Formula & Symmetry & Theory & Result \\
\hline
Au$_{4}$Ag$_{2}$Pd$_{3}$ & C2/m & r²SCAN & convex hull distance ΔE$_{hull}$ 3 meV/atom; cohesive energy per atom 3.65 eV/atom; total DOS at the Fermi energy 0.29 per eV per atom; bare Sommerfeld coefficient 6.12 mJ/(mol K²); crystallographic density D$_{x}$ 14.78 g/cm^3; formation energy with SOC -0.123 eV/atom \\
CaY5Bi6 & C2/m & r²SCAN+rVV10 & convex hull distance ΔE$_{hull}$ 14 meV/atom; cohesive energy per atom 4.36 eV/atom; total DOS at the Fermi energy 0.20 per eV per atom; bare Sommerfeld coefficient 5.8 mJ/(mol K²); crystallographic density D$_{x}$ 7.64 g/cm^3; formation energy with SOC -1.092 eV/atom \\
Zn$_{9}$Ti$_{2}$Zr & R$\bar{3}$m & r²SCAN & convex hull distance ΔE$_{hull}$ 27 meV/atom; cohesive energy per atom 2.60 eV/atom; total DOS at the Fermi energy 0.39 per eV per atom; bare Sommerfeld coefficient 11.2 mJ/(mol K²); crystallographic density D$_{x}$ 7.15 g/cm^3 \\
Rh$_{4}$LaCaGe$_{4}$ & P4/mmm & r²SCAN & convex hull distance ΔE$_{hull}$ 7 meV/atom; cohesive energy per atom 5.24 eV/atom; total DOS at the Fermi energy 0.45 per eV per atom; bare Sommerfeld coefficient 10.6 mJ/(mol K²); crystallographic density D$_{x}$ 8.01 g/cm^3 \\